Calculated properties

* Pt$_{2}$Si (112) on an InGaN$_{2}$ (100) [wurtzite (11-20)] substrate: r2SCAN+rVV10 closest atomic contact across the interface 1.75 Å, interfacial dipole 1.22 eV
* HfW$_{2}$ (100) on a Sb$_{2}$S$_{3}$ (100) substrate: r2SCAN+rVV10 closest atomic contact across the interface 2.33 Å, interfacial dipole -0.72 eV
* Al (100) on a RuTe$_{2}$ (110) substrate, lattice match 3: r2SCAN+rVV10 closest atomic contact across the interface 2.47 Å, interfacial dipole -0.251 eV
* W$_{2}$C (010) on an Au (111) substrate: r2SCAN+rVV10 closest atomic contact across the interface 2.25 Å
* Ag (100) on a TlF$_{3}$ (010) substrate: r2SCAN+rVV10 closest atomic contact across the interface 2.28 Å, interfacial dipole -2.68 eV
* BaTiSi$_{3}$O$_{9}$ (0001) on a Pb$_{3}$O$_{4}$ (110) substrate: r2SCAN+rVV10 closest atomic contact across the interface 1.61 Å
* Fm-3m Au(111) on R-3m AgScO2(0001), fit 2: r2SCAN+rVV10 closest atomic contact across the interface 2.73 Å, interfacial dipole 1.51 eV
* Fm-3m Cu(111) on Pnma GeS(100): r2SCAN+rVV10 closest atomic contact across the interface 2.41 Å, interfacial dipole 0.74 eV